Computed values

monoclinic ZnP2, Ni substitutional on P (NiP) (site 3 of 4), 1/16 substitution / LAK (remark: doubtful: it includes the strain energy of another functional's geometry) / energy of substitution: 2.40 eV
Pm-3m ErMg(110) on Cmcm InVO4(011) / r²SCAN+rVV10 (remark: this method failed a lab check: work of separation) / work of separation per unit area: 3.05 J/m^2
orthorhombic Co3Pd4Ni (Pmm2), ε_[010] = +1%, uniaxial / DFT (PBEsol) / unit-cell edge length a: 2.645 Å / lattice parameter b: 4.273 Å / cell parameter along the c axis: 9.029 Å / volumetric mass density: 10.76 g/cm³ / mean nearest-neighbour (NN) spacing: 2.560 Å / minimum first-shell coordination distance d_min of Pd: 2.552 Å
monoclinic GaCrS3 (C2/c) / DFT (r2SCAN) / K/μ: 1.81 / longitudinal sound velocity: 6.18 km s⁻¹ / transverse speed of sound: 3.49 km s⁻¹ / average acoustic velocity: 3.88 km s⁻¹ / Θ_D: 434 K / κ_L,min: 1.0 W m-1 K-1
hexagonal Cu3Sn(0001) surface (P63/mmc), film thickness 4.2 Å / DFT (LDA) (remark: doubtful: it includes the strain energy of another functional's geometry) / surface energy per unit area: 1.27 J/m^2
monoclinic LaAgI4 (C2/m) / r²SCAN+rVV10 / hole eff. mass (b direction): 0.47 m_0 / effective mass of holes at 10° to the a-axis: 1.7 m_0 / hole effective mass at 10° from the c* axis: 5.2 m_0
hexagonal Ta2GeC (P63/mmc) / DFT (r2SCAN) / computed band gap: 0.00 eV
tetragonal ordered Sn0.75Si0.25(210) surface (P-4m2) / r²SCAN+rVV10 / surface energy per unit area: 0.87 J/m^2
Ca(111) on Al-ended V2AlC(0001) (211 MAX structure) / r²SCAN+rVV10 / interface separation energy: 1.79 J/m^2 / W_ad (capped at 2γ_metal): 1.12 J/m^2 / Young's contact angle: 0 ° / film–substrate separation: 2.58 Å
tetragonal Rb2MoOF5 (I4mm) / r²SCAN+U / Mo–O nearest-neighbor distance: 1.70 Å / Mo–F nearest-neighbor distance: 1.97 Å / Rb–F nearest-neighbor distance: 2.99 Å
RbPu2Cl7 (Cmmm) / r²SCAN+rVV10 / average volume per atom: 32.2 A^3/atom
Mg3ZnO4 (P-43m), (110) surface, ending in MgZnO2 over Mg2O2, from the bulk band edges / DFT (r2SCAN) / valence band maximum below the vacuum level: 6.35 eV